Calculated properties

AgRuMo2 (No. 99)
functional: r²SCAN
unit cell volume: 62.91 Å³
number of formula units Z: 1

MgScAlO4 (R3m)
functional: rigid-ion Morse (force field)
unit cell volume (hexagonal axes): 225.9 Å³
number of atoms in the cell: 21

CrVO3 (R32)
functional: r2SCAN+U
unit cell volume (hexagonal axes, Z = 6): 298.2 Å³

Pb6SSe5 (No. 12)
functional: DFT-LDA
volume of the unit cell: 654.5 Å³
number of atoms in the cell: 24

CuZr4C2S (No. 187)
functional: r²SCAN
cell volume (8 atoms): 126.5 Å³

NiCoW2P4 (No. 164)
functional: r²SCAN
volume of the conventional unit cell: 105.8 Å³
number of formula units Z: 1

Ga3AgMgSb4 (No. 215)
functional: r2SCAN+rVV10
unit cell volume: 248.9 Å³
number of atoms in the cell: 9

niobium diarsenide (No. 205)
functional: r²SCAN
volume of the unit cell (12 atoms): 256.6 Å³

Cu3AuSr4 (No. 25)
functional: PET-OMat-S (machine-learned potential)
unit cell volume (Z = 1): 230.7 Å³
volume per atom: 28.83 Å³

IrAuIn2 (Pmmm)
functional: SOGGA
cell volume V (4 atoms): 70.79 Å³

AlY3O6 (No. 36)
functional: r2SCAN0
unit cell volume: 515.2 Å³
number of formula units Z: 4

Pd2PtAu (P4/mmm)
functional: PET-OMat-S (machine-learned potential)
unit cell volume: 63.89 Å³
number of formula units Z: 1

sulfur (No. 154)
functional: GGA-PBEsol
unit cell volume (3 atoms): 73.94 Å³

NbVLi2S6 (No. 148)
functional: SevenNet-l3i5 (machine-learned potential)
unit cell volume (hexagonal axes): 535.2 Å³
number of formula units Z: 3

potassium azide (No. 166)
functional: GGA-PBEsol
cell volume (hexagonal axes, 12 atoms): 238.2 Å³

TaMoS2Se2 (No. 187)
functional: r2SCAN+D3(BJ)
volume of the unit cell (6 atoms): 119.5 Å³
volume per atom: 19.92 Å³

NiHfZrSi3 (No. 38)
functional: GGA-PBEsol
unit cell volume: 190.1 Å³
number of atoms in the cell: 12

gamma′-tetrairon nitride (No. 221)
functional: r2SCAN+D3
unit cell volume: 53.95 Å³
number of formula units Z: 1

Rh9Cu6NaO18 (No. 157)
functional: r²SCAN
volume of the unit cell (Z = 1): 415.1 Å³
volume per atom: 12.21 Å³

MnIr2Ge (Fm-3m)
functional: GGA-PBEsol
unit cell volume (16 atoms): 221.8 Å³

Ca6GeO8 (Fm-3m)
functional: rigid-ion Morse (force field)
volume of the unit cell: 835.4 Å³
number of atoms in the cell: 60
volume per atom: 13.92 Å³

zinc-blende gallium nitride
functional: SevenNet-0 (machine-learned potential)
volume of the unit cell (8 atoms): 93.93 Å³

Ga2Sr2Ge2O (No. 194)
functional: r2SCAN+rVV10
volume of the conventional unit cell: 299.6 Å³
number of atoms in the cell: 14

AlAg2NaF6 (No. 148)
functional: r2SCAN0
unit-cell volume (hexagonal axes): 366.8 Å³
number of formula units Z: 3
volume per atom: 12.23 Å³